Computed values

| Compound | Space group | Method | Electron effective mass along the b axis [m_e] | Electron effective mass along [001] [m_e] | Electron effective mass me* along the a direction [m_e] |
|---|---|---|---|---|---|
| SrPbGa4O8 | Imm2 | r2SCAN | 0.81 | 1.1 | 1.6 |